First-principles data

beta1-Cu$_3$Al (Fm$\bar{3}$m, cubic), -1.5% (110) biaxial strain by r2SCAN+D3(BJ) => DOS within ~0.2 eV of E$_F$ 0.251 states/eV per atom, avg. Fermi velocity v$_F$ 12.31 10⁵ m/s
NaVNiAs$_2$ (I$\bar{4}$m2, tetragonal) by r2SCAN meta-GGA => DOS within ~0.2 eV of E$_F$ 0.509 states/eV per atom, polycrystalline shear modulus in the Voigt-Reuss-Hill approximation 13.91 GPa, polycrystalline Young's modulus (Hill) 37.59 GPa, C$_{11}$ 77.53 GPa, C$_{12}$ 54.18 GPa, C$_{13}$ 28.43 GPa
Ta$_4$NbVC$_3$ (P3m1, trigonal) by HISS (remark: doubtful: the k-mesh, or the interpolation on it, may be too coarse) => DOS within ~0.2 eV of E$_F$ 0.252 states/eV per atom
TiNiSb (P4/nmm, tetragonal) by MS0 => DOS within ~0.2 eV of E$_F$ 0.572 states/eV per atom
TiSSe (P$\bar{3}$m1, trigonal) by HSE06+D3(BJ) => DOS within ~0.2 eV of E$_F$ 0.077 states/eV per atom
Sc$_4$CoAu$_2$Ga (R$\bar{3}$m, rhombohedral) by AM05 => DOS within ~0.2 eV of E$_F$ 0.696 states/eV per atom
V4Pd5, (001) film, about 7 Å thick, with Ni for the outermost Pd by GGA-PBEsol => DOS within ~0.2 eV of E$_F$ 1.108 states/eV per atom, spin polarization P close to the Fermi level 0.18 %, highest spin magnetic moment among all atomic sites 0.894 Bohr magnetons
Ti$_2$TaNi$_2$Al$_5$(1 0 0) slab (P4/mbm, tetragonal), 12.9 Å thin film by r2SCAN meta-GGA => DOS within ~0.2 eV of E$_F$ 0.500 states/eV per atom
Pd5ZnSe (P4/mmm) by r2SCAN+D3(BJ)-ATM => DOS within ~0.2 eV of E$_F$ 0.275 states/eV per atom
Ta$_2$Mo$_5$(0001) slab (R$\bar{3}$m, rhombohedral), 6.4 Å thin film by HSEsol+SOC (remark: doubtful) => DOS within ~0.2 eV of E$_F$ 0.632 states/eV per atom
Cu$_7$Al (P$\bar{6}$m2, hexagonal), with the lattice vectors of Zn$_7$Al by DFT-LDA => DOS within ~0.2 eV of E$_F$ 0.301 states/eV per atom
Cd4S3Se (I4/mmm) by DFT-LDA => DOS within ~0.2 eV of E$_F$ 0.223 states/eV per atom
Zn4CdS3Se2 (R3m) by GGA-PBEsol => DOS within ~0.2 eV of E$_F$ 0.215 states/eV per atom
Ag$_5$In$_2$ (P$\bar{1}$, triclinic), with the lattice vectors of Ag$_5$Al$_2$ by GGA-PBEsol => DOS within ~0.2 eV of E$_F$ 0.240 states/eV per atom
Mo2ReS4Se2 (Cm, #8) by r2SCAN+D3(BJ) (remark: doubtful: the average over energy may be far from the value at the Fermi level itself, and can even change the other way) => DOS within ~0.2 eV of E$_F$ 0.553 states/eV per atom
CrMn2Ni (Fm-3m), +1.2% biaxial strain in the (001) plane by PBEsol+SOC (remark: doubtful) => DOS within ~0.2 eV of E$_F$ 1.102 states/eV per atom, highest spin magnetic moment among all atomic sites 2.447 Bohr magnetons, largest single-atom μ$_{orb}$ (magnitude) 0.042 Bohr magnetons